Simulation summary

[r²SCAN] tetragonal YCo2BP (#107): spectral position of the reflectivity minimum = 430 nm, dip reflectivity R_dip = 34 %
[r²SCAN] Sr2Au3Zn4Bi (P-4m2): spectral position of the reflectivity minimum = 580 nm, dip reflectivity R_dip = 59 %
[r²SCAN] hexagonal BaAu5 (#191): spectral position of the reflectivity minimum = 500 nm, dip reflectivity R_dip = 39 %
[r²SCAN] tetragonal ScCu5Al2 (#123): spectral position of the reflectivity minimum = 480 nm, dip reflectivity R_dip = 46 %
[r²SCAN] monoclinic Sr2Zn3Al (#8): spectral position of the reflectivity minimum = 420 nm, dip reflectivity R_dip = 51 %
[r²SCAN+rVV10] monoclinic Y4GeSbTe2 (#10): spectral position of the reflectivity minimum = 430 nm, dip reflectivity R_dip = 31 %
[r²SCAN+rVV10] trigonal Co2PtTe6 (#162): spectral position of the reflectivity minimum = 630 nm, dip reflectivity R_dip = 52 %
[r²SCAN] Pd2SbO6 (P42/mnm): spectral position of the reflectivity minimum = 620 nm, dip reflectivity R_dip = 19 %
[r²SCAN] tetragonal Mg2NiAu4 (#139): spectral position of the reflectivity minimum = 720 nm, dip reflectivity R_dip = 64 %
[r²SCAN] monoclinic Y4CAsSe2 (#10): spectral position of the reflectivity minimum = 410 nm, dip reflectivity R_dip = 25 %
[r²SCAN+rVV10] hexagonal Ba2PtAuAs2 (#187): spectral position of the reflectivity minimum = 390 nm, dip reflectivity R_dip = 28 %
[r²SCAN] tetragonal BaY2Ag3 (#123): spectral position of the reflectivity minimum = 600 nm, dip reflectivity R_dip = 28 %
[r²SCAN] tetragonal Y2MgIn (#123): spectral position of the reflectivity minimum = 410 nm, dip reflectivity R_dip = 50 %
[r²SCAN] tetragonal La2IrIn8 (#123): spectral position of the reflectivity minimum = 720 nm, dip reflectivity R_dip = 62 %
[r²SCAN+rVV10] orthorhombic La2NiP (#63): spectral position of the reflectivity minimum = 400 nm, dip reflectivity R_dip = 36 %
[r²SCAN] Sc5Re2C7 (Cmmm): spectral position of the reflectivity minimum = 530 nm, dip reflectivity R_dip = 42 %
[r²SCAN] Sc4Ni2PtZn (R-3m): spectral position of the reflectivity minimum = 420 nm, dip reflectivity R_dip = 34 %
[r²SCAN] tetragonal CoNiZn2 (#139): spectral position of the reflectivity minimum = 420 nm, dip reflectivity R_dip = 41 %
[r²SCAN] orthorhombic BaSrAg2 (#38): spectral position of the reflectivity minimum = 540 nm, dip reflectivity R_dip = 49 %